Calculated properties

- Si2 Te1 [Cmcm, orthorhombic]: vdW-DF-cx calculated band gap of the free-standing monolayer 0.00 eV
- Tb2OBr3 [C2/m]: r2SCAN+rVV10 (remark: 4f levels left out) calculated band gap of the free-standing monolayer 1.37 eV